DFT results

- InAuTi [P6<sub>3</sub>/mmc, #194]: DFT-r2SCAN volume of the conventional unit cell (6 atoms) 110.7 Å³
- VLi<sub>2</sub>F<sub>4</sub> [Imma, #74]: DFT-r2SCAN unit-cell volume 294.0 Å³, number of atoms in the cell 28
- Ag<sub>3</sub>Au [Pmm2, #25]: AM05 conventional cell volume 67.81 Å³, number of formula units Z 1
- Al<sub>3</sub>PtIrNiZr<sub>3</sub> [P-6, #174]: DFT-r2SCAN volume of the conventional unit cell 152.8 Å³, number of atoms in the cell 9, volume per atom 16.98 Å³
- SnCr<sub>2</sub>MgO<sub>6</sub> [R3, #146]: DFT-r2SCAN volume of the unit cell (hexagonal axes) 312.5 Å³, number of formula units Z 3
- InAlP2 [P-4m2]: DFT-r2SCAN unit-cell volume 91.65 Å³, number of atoms in the cell 4, volume per atom 22.91 Å³
- Cs2MoOF5 [I4mm]: PET-OMat-S (machine-learned potential) conventional cell volume (18 atoms) 412.3 Å³
- Ni<sub>2</sub>KSb<sub>2</sub>P<sub>2</sub> [Immm, #71]: DFT-PBEsol conventional cell volume 308.9 Å³, number of formula units Z 2, volume per atom 22.07 Å³